Within DFT-r2SCAN, NbSiC2 [P3m1] is found to have a lowest optical phonon frequency at Γ (imaginary shown as negative) of 157.2 1/cm.

InAlN2 [Cm] (-0.8% biaxial strain in the (001) plane) was studied in DFT-PBEsol, where its lowest optical phonon frequency at Γ (imaginary shown as negative) equals 87.60 1/cm.